First-principles data

Task: estimate the r²SCAN result for orthorhombic Al₃Au₃La (Pmmn).
Answer: N(EF) including spin-orbit coupling 0.41 per eV per atom

Q: What does r²SCAN give for tetragonal MgPtZr₂ (P4mm)?
A: The N(EF) including spin-orbit coupling is 0.47 per eV per atom and the cohesive energy per atom with spin-orbit coupling (SOC) is 5.05 eV atom⁻¹.